[r2SCAN meta-GGA] IrRu in C2/m: average bond length from Ru to its 12 closest atoms = 2.695 angstrom, average bond length from Ir to its 12 closest atoms = 2.697 angstrom